Calculated properties

| Formula | Symmetry | Theory | Remark | Result |
|---|---|---|---|---|
| AlTaWO7 | P63mc | r2SCAN+rVV10 | - | volume of the unit cell (Z = 2) 247.6 Å³; volume per atom 12.38 Å³ |
| MnCdGe$_{2}$As$_{4}$ | I-4, #82 | GGA-PBEsol | - | volume of the unit cell (Z = 2) 382.6 Å³ |
| Ag2ZnSnS4 | I-42m | HSE | - | volume of the unit cell 371.6 Å³; number of formula units Z 2 |
| Mg3Sc4Cu | P4/mmm | HSE | - | volume of the unit cell (Z = 1) 175.0 Å³ |
| Sn3PbGe2Si2 | C2 | r²SCAN | - | volume of the unit cell (16 atoms) 453.6 Å³ |
| spinel CdIn2O4 | Fd-3m | AM05 | - | volume of the unit cell 778.4 Å³; number of formula units Z 8; volume per atom 13.90 Å³ |
| Ge$_{2}$Si$_{5}$C$_{5}$ | Cm, #8 | rVV10 | - | volume of the unit cell 385.0 Å³; number of atoms in the cell 24; volume per atom 16.04 Å³ |
| Al$_{4}$SnSiSe$_{2}$ | I-4, #82 | DFT-LDA | - | volume of the unit cell 389.2 Å³; number of atoms in the cell 16 |
| Y$_{4}$CSe$_{2}$S | P2/m, #10 | r²SCAN | - | volume of the unit cell (8 atoms) 171.5 Å³ |
| Ba2GaTaO6 | Fm-3m | mBEEF | - | volume of the unit cell 526.8 Å³; number of atoms in the cell 40; volume per atom 13.17 Å³ |
| Ga6P3AsSb2 | P3m1 | r²SCAN | - | volume of the unit cell (Z = 1) 281.2 Å³; volume per atom 23.43 Å³ |
| KRbTl2O2 | Cm | r2SCAN+D3(BJ) | - | volume of the unit cell 288.2 Å³; number of atoms in the cell 12 |
| Hf$_{2}$W$_{2}$C$_{3}$ | C2/m, #12 | r²SCAN | - | volume of the unit cell (14 atoms) 177.1 Å³ |
| Cs2HfF4I2 | I4/mmm | GGA-PBEsol | - | volume of the unit cell (18 atoms) 591.8 Å³; volume per atom 32.88 Å³ |
| cubic lanthanum oxide | - | rev-vdW-DF2 | - | volume of the unit cell 1463 Å³; number of formula units Z 16; volume per atom 18.29 Å³ |
| ErFe4Ge2 | Pnnm | r²SCAN | - | volume of the unit cell 207.6 Å³; number of formula units Z 2; volume per atom 14.83 Å³ |
| Mn2CoNi | P2/m | GGA-PBE | not the ground state | volume of the unit cell (Z = 1) 45.66 Å³ |
| ordered Ge$_{0.125}$Si$_{0.875}$ | P-4m2, #115 | PET-MAD-S 1.6 (machine-learned potential) | - | volume of the unit cell (8 atoms) 163.7 Å³; volume per atom 20.46 Å³ |
| CO2 | I-42d | PET-MAD-S 1.6+D3(BJ) (machine-learned potential) | - | volume of the unit cell (Z = 4) 89.92 Å³; volume per atom 7.493 Å³ |
| Ag$_{3}$Cd$_{2}$In | P2/c, #13 | r²SCAN | - | volume of the unit cell (12 atoms) 229.9 Å³ |
| Tl$_{2}$PbZrS$_{4}$ | C2/c, #15 | r²SCAN | - | volume of the unit cell (Z = 4) 831.0 Å³; volume per atom 25.97 Å³ |
| Na$_{2}$YSbTe$_{4}$ | P2/m, #10 | PET-OMat-S (machine-learned potential) | - | volume of the unit cell (Z = 1) 258.7 Å³ |
| C15 TaV2 | Fd-3m | r²SCAN | - | volume of the unit cell (24 atoms) 357.8 Å³ |
| SiGe$_{2}$Sb$_{4}$ | P2$_{1}$/m, #11 | GGA-PBEsol | - | volume of the unit cell 446.6 Å³; number of formula units Z 2 |